DFT results

formula; symmetry; method; result
Y3CoC4; C2/m; GGA-PBEsol; unit cell volume (Z = 2) 224.6 Å³
potassium hexachloroplumbate(IV) (K₂PbCl₆); No. 225; r2SCAN+rVV10; "unit cell volume 1005 Å³; number of atoms in the cell 36"
Al₂V₃HfC₂; No. 156; r2SCAN+SOC; "unit cell volume (8 atoms) 103.6 Å³; volume per atom 12.96 Å³"
ordered Hf₃Te₁.₅Se₀.₅; No. 38; rVV10; "unit cell volume 498.2 Å³; number of atoms in the cell 20"
Sc3TiIn4; I4/mmm; r²SCAN; unit cell volume (Z = 2) 344.3 Å³
In₄Ir; No. 229; HSE; "unit cell volume (Z = 2) 242.3 Å³; volume per atom 24.23 Å³"
MgCaZn3O5; Imm2; HISS; unit cell volume (20 atoms) 253.8 Å³
Mg₂GeN₂; No. 135; r²SCAN; "unit cell volume (Z = 8) 472.8 Å³; volume per atom 11.82 Å³"
SrAu3Ag2; P6/mmm; OFR2; "unit cell volume 124.8 Å³; number of formula units Z 1"
Na₂SeCl₂Br₄; No. 87; TM; "unit cell volume (18 atoms) 485.8 Å³; volume per atom 26.99 Å³"
Sn₃Ag₈; No. 12; r²SCAN; "unit cell volume (22 atoms) 420.9 Å³; volume per atom 19.13 Å³"
NiAs-type SnPt; -; LDA; unit cell volume (Z = 2) 77.95 Å³
Au₃V₈Li₂H₇; No. 119; r²SCAN; unit cell volume (Z = 2) 407.6 Å³
Al₂AuTi; No. 123; MACE-MPA-0 (machine-learned potential); "unit cell volume 62.65 Å³; number of formula units Z 1"
Cu4ZrSnS6; Cm; GGA-PBEsol; "unit cell volume 467.5 Å³; number of atoms in the cell 24"
zinc pyroarsenate (Zn₂As₂O₇); No. 12; GGA-PBE; unit cell volume (Z = 2) 274.8 Å³
AuBa₂As; No. 225; r2SCAN+rVV10; "unit cell volume 496.5 Å³; number of formula units Z 4"
VOCl₂Br; No. 12; r2SCAN+D3(BJ); unit cell volume (Z = 4) 426.5 Å³
Ca₃PBr₂Cl; No. 123; mBEEF; unit cell volume (Z = 1) 201.7 Å³
CSi2; P3m1; PET-OMAD-S (machine-learned potential); unit cell volume (Z = 4) 152.4 Å³
TlLaSeTe; No. 187; r²SCAN; unit cell volume (Z = 2) 282.3 Å³
Zn₆Cu₁₂Ge₅TeSe₂₄; No. 5; HSE; "unit cell volume 2160 Å³; number of formula units Z 2; volume per atom 22.50 Å³"
Pb₃Ca₂O₈; No. 12; GGA-PBEsol; "unit cell volume 394.8 Å³; number of formula units Z 2; volume per atom 15.18 Å³"
In4(P2S6)3; P21/c; rev-vdW-DF2; "unit cell volume (56 atoms) 1262 Å³; volume per atom 22.53 Å³"
Ni₆CoGe; No. 225; r²SCAN; "unit cell volume 347.5 Å³; number of atoms in the cell 32"
RuBa₂LiO₆; No. 225; MACE-MPA-0 (machine-learned potential); "unit cell volume 549.2 Å³; number of formula units Z 4"
niobium(IV) sulfide (NbS₂); No. 194; LDA; unit cell volume (Z = 2) 106.9 Å³
RuRe3; P21/m; r²SCAN; "unit cell volume 115.9 Å³; number of atoms in the cell 8"
ZnNiIrBa; No. 160; MACE-MPA-0 (machine-learned potential); unit cell volume (hexagonal axes, 12 atoms) 269.9 Å³
stannite copper cadmium germanium selenide; No. 121; r²SCAN; unit cell volume (16 atoms) 369.9 Å³
In₂SiO₅; No. 15; HSE; unit cell volume (Z = 8) 798.1 Å³
Pb₂SeTe; No. 166; CHGNet 0.3.0 (machine-learned potential); "unit cell volume (hexagonal axes) 784.5 Å³; number of formula units Z 6"